First-principles data

Q: What does HSE give for B2 NiMn (under uniaxial strain of +0.8% in the [110] direction)?
A: The frequency of the lowest Γ-point optical mode (negative values denote imaginary frequencies) is 250.3 1/cm.

Task: estimate the r²SCAN result for tetragonal samarium ruthenium germanide SmRuGe [P4/nmm].
Answer: density 8.71 g/cm^3, formation energy ΔEcp relative to the most competing phases 33 meV/atom and Fermi-level density of states 0.70 per eV per atom

Task: estimate the r²SCAN result for tetragonal Ga2GeTe [I-42d].
Answer: elastic shear modulus 33 GPa and Young modulus 83 GPa

Q: What does r2SCAN+U+rVV10 give for orthorhombic K2MnBr2Cl2 [Immm]?
A: The mh* (∥ b) is 0.79 m_e and the m*h,a is 1.5 m_e.

Task: estimate the r2SCAN with HSE06's shift result for SiN:H glass (40 at.% Si, 30 at.% N and 30 at.% H, density 1.985 g/cm³) (remark: a learned potential made the glass; this method failed a lab check: refractive index).
Answer: refractive index at a wavelength of 633 nm 2.241

Task: estimate the r²SCAN result for tetragonal sodium ruthenium phosphide NaRu2P2 [I4/mmm].
Answer: unscreened free-carrier plasma energy ħω_p 4.08 eV, lowest unscreened intraband plasma energy over electric-field directions 3.87 eV, lowest-energy plasmon 20.97 eV, percentage of solar radiation absorbed by an opaque slab 53 %, light transmittance τv of a 10 nm layer 30 % and width of the hyperbolic region 0.00 eV

Q: What does PET-MAD-S 1.6+D3(BJ) (machine-learned potential) give for chalcopyrite zinc tin antimonide (remark: without LO-TO splitting)?
A: The top zone-centre optical mode is 211 1/cm.

Task: estimate the r²SCAN result for Ti2PtGa [P4/mmm].
Answer: real part of the dielectric constant at a wavelength of 633 nm -2.0 and absorptive part ε2 of the complex permittivity for 633 nm light 17

Task: estimate the r²SCAN result for orthorhombic Ba-Au-Al compound BaAu3Al2 [Cmcm].
Answer: imaginary part of the interband dielectric function at 0.5 eV 62, imaginary part of the interband dielectric function at 0.75 eV 45, imaginary part of the interband dielectric function at 1 eV 35, imaginary part of the interband dielectric function at 1.25 eV 25, imaginary part of the interband dielectric function at 1.5 eV 20 and imaginary part of the interband dielectric function at 2 eV 15

Task: estimate the r²SCAN result for monoclinic Ag2Ga2TeSe3 [C2].
Answer: total magnetic moment per atom 0.00 μB per atom

Task: estimate the HSE result for K2MoF6 [P-3m1].
Answer: calculated min. direct gap 2.20 eV

Q: What does r²SCAN give for rutile SnO2 [P42/mnm]?
A: The Fröhlich α for holes is 2.6 and the electron Fröhlich coupling constant is 1.0.